First-principles data

AgBiMo2O8 (I-4) by r²SCAN => maximum longitudinal piezoelectric stress coefficient 0.71 C m⁻², longitudinal d_max 16.6 pC/N, maximum piezoelectric strain constant in shear 74.1 pC/N, absolute value of the hydrostatic piezoelectric charge coefficient 0.0 pC/N, effective g33 along the optimum direction 26.6 mV m/N, max. coupling kt² 0.7 %
ScAl3C3 (P6_3/mmc), n-type conduction by r2SCAN with spin–orbit coupling (remark: The undoped crystal's own electrons and holes change the coefficient by 10 μV/K or more up to 10¹⁹ per cm³ at 600 K and up to 10²⁰ at 900 K, and the second set's often at heavier doping and lower temperature too. Those values hang on the gap, and on giving electrons and holes the same relaxation time. r2SCAN usually makes a gap too narrow. HSE06 gives these bands a gap of 0.74 eV) => maximum power factor per unit relaxation time (PF/τ) at 300 K 12 ×10¹⁰ W/(m K² s), maximum power factor per unit relaxation time (PF/τ) at 600 K 36 ×10¹⁰ W/(m K² s), maximum power factor per unit relaxation time (PF/τ) at 900 K 63 ×10¹⁰ W/(m K² s)
MgTiNi4 (F-43m) by r²SCAN => a 6.671 Å
CeCu3Mn4O12 (Im-3) by r2SCAN+U => bulk modulus B 213 GPa
CsMg2Hg2As3 (Pmmm) by GGA-PBEsol => volume per atom 26.5 A^3/atom
Mn2Te3 (P2_1/m) by r²SCAN => saturation magnetization 0.70 T, spin polarization ratio at the Fermi level 97 %
NiAuTe2 (R-3m) by r2SCAN+rVV10 => product of resistivity and electron mean free path along the least favourable axis 281 ×10⁻¹⁶ Ω m²
Gd2Mn2O5S2 (I4/mmm) by r²SCAN => Curie–Weiss temperature -65 K
Sr4Pt3Ag (Pmm2) by r²SCAN => unscreened Drude plasma energy 3.28 eV, lowest bare plasma energy over all polarisations 2.56 eV, position of the lowest plasmon resonance 6.66 eV, solar absorptance at zero transmittance 55 %, VLT (10 nm film) 35 %, hyperbolic spectral bandwidth Δ(ħω) 0.00 eV
NiGaF6 (R-3), at 300 kelvin by r2SCAN+U => lattice thermal conductivity κL 11 W m-1 K-1, isotope-pure lattice thermal conductivity (LTC) 11 W m-1 K-1, lattice contribution to the thermal conductivity with 100 nm grains 8.1 W m-1 K-1, lattice thermal diffusivity (D_lat) 3.7 mm²/s, volumetric heat capacity at constant volume 2.98 MJ/(m³ K), heat-capacity-weighted phonon–phonon linewidth in per cent of frequency 2.1
La2AgHg (Fm-3m) by optB86b-vdW (remark: doubtful) => DOS within ~0.2 eV of EF 1.172 states/eV per atom
Ba3ZrRu2O9 (P6_3/mmc) by r²SCAN => Re εr at 633 nm wavelength 4.4, imaginary part of the relative permittivity at 633 nm 5.3
Y3Pt (Cmcm), at 6 GPa by r²SCAN => volume per atom 25.1 A^3/atom
NaTl3Be2Cl8 (P-3m1) by r2SCAN+rVV10 shifted to the HSE06 gap => static refractive index n(0) 1.88, electronic dielectric constant 3.53, refractive index n (λ = 589 nm) 1.92, birefringence in the long-wavelength limit 0.044, optical anisotropy Δn (589 nm) 0.047, Abbe number Vd 29
CoIn2 (Fddd) by GGA-PBEsol => computed band gap 0.00 eV
Zn2TaN3 (Cmc2_1), n-type conduction by HSE06 with spin–orbit coupling => maximum power factor per unit relaxation time (PF/τ) at 300 K 5.7 ×10¹⁰ W/(m K² s), maximum power factor per unit relaxation time (PF/τ) at 600 K 19 ×10¹⁰ W/(m K² s), maximum power factor per unit relaxation time (PF/τ) at 900 K 34 ×10¹⁰ W/(m K² s)